First-principles data

| formula | space group | functional | result | expt. |
|---|---|---|---|---|
| NbO$_{2}$ | No. 88 | r²SCAN | ρ 5.90 g/cc; energy relative to the most stable decomposition products -23 meV per atom; energy of cohesion 6.83 eV/atom | NbO2 (tetragonal, I41/a): density 5.9 g/cm³ (theoretical density), cohesive energy 6.9272 eV per atom (0 K) |
| NbBr$_{4}$ | No. 9 | r2SCAN+D4 | ρ 4.74 g/cc; energy relative to the most stable decomposition products 47 meV per atom | NbBr4 (orthorhombic): density 4.86 g/cm³ (X-ray density) |
| NaBiO$_{2}$ | No. 15 | r2SCAN+rVV10 | ρ 7.25 g/cc; energy relative to the most stable decomposition products -34 meV per atom; energy of cohesion 3.87 eV/atom | - |
| BiNbO4 | Cmcm | r²SCAN | ρ 7.54 g/cc; energy of cohesion 5.61 eV/atom | BiNbO4 (phase not stated): density 7.297 g/cm³ (from XRD lattice parameters) |